DFT results

Li2ZnSiS2Te2 (space group C2) | DFT-PBEsol | transverse acoustic velocity vT in polycrystalline form: 2.072 km/s | θD from the mean sound velocity: 243.4 K
Pt2Ni9Ge (space group I4/mmm), ordered, space group I4/mmm, 67% unlike pairs | SevenNet-l3i5 (machine-learned potential) | transverse acoustic velocity vT in polycrystalline form: 2.452 km/s | θD from the mean sound velocity: 360.0 K
BaMn2SbAs (space group I4mm) | DFT-PBEsol (remark: not the ground state) | transverse acoustic velocity vT in polycrystalline form: 2.391 km/s | θD from the mean sound velocity: 285.3 K
Zr4AsP3Te2Se2 (space group P1) | DFT-PBEsol | transverse acoustic velocity vT in polycrystalline form: 3.365 km/s | θD from the mean sound velocity: 407.6 K
Ta8Ni3Pt (space group I4/m) | EAM (force field) | transverse acoustic velocity vT in polycrystalline form: 1.815 km/s | θD from the mean sound velocity: 241.4 K
GaAl2P2As (space group I-4m2) | PBEsol+D3(BJ) | transverse acoustic velocity vT in polycrystalline form: 3.594 km/s | θD from the mean sound velocity: 433.4 K
In2Al3Sb5 (space group I-4m2) | DFT-PBEsol | transverse acoustic velocity vT in polycrystalline form: 2.276 km/s | θD from the mean sound velocity: 239.5 K
Cu3ScAl2O6 (space group C2/m) | DFT-PBEsol | transverse acoustic velocity vT in polycrystalline form: 3.685 km/s | θD from the mean sound velocity: 556.5 K